Calculated properties

formula & symmetry & method & energy above the ground-state hull [meV per atom] & cohesive energy of the solid [eV per atom] & electronic DOS g(EF) [per eV per atom] & band value of the electronic specific heat coefficient [mJ/(mol K²)] & D_calc [g/cc] \\
\hline
Mg2Ag5Ga5 & C2/m, #12 & r²SCAN & 60 & 2.69 & 0.32 & 9.0 & 7.50 \\